DFT results

trigonal K$_{3}$FeNp$_{2}$O$_{9}$ (space group P$\bar{3}$m1)
functional: r2SCAN meta-GGA
net magnetic moment: 0.00 μB per atom

orthorhombic Cs$_{2}$Cu$_{2}$SnSe$_{4}$ (space group Ibam)
functional: r2SCAN+rVV10
net magnetic moment: 0.00 μB per atom

MnIn2TeO8 (space group Cmmm)
functional: r2SCAN+U
net magnetic moment: 0.00 μB per atom

triclinic CuIn$_{3}$Si$_{2}$ (space group P$\bar{1}$)
functional: r2SCAN meta-GGA
net magnetic moment: 0.00 μB per atom

Ba4RhAu (space group C2/c)
functional: r2SCAN+rVV10
net magnetic moment: 0.06 μB per atom

trigonal Ta$_{4}$C$_{2}$N (space group P$\bar{3}$m1)
functional: r2SCAN+rVV10
net magnetic moment: 0.00 μB per atom

tetragonal MnPd$_{15}$Sn$_{4}$ (space group P4/mmm)
functional: r2SCAN meta-GGA
remark: the magnetic order is undecided
net magnetic moment: 0.24 μB per atom

orthorhombic Ta$_{14}$VW (space group Cmmm)
functional: r2SCAN meta-GGA
net magnetic moment: 0.00 μB per atom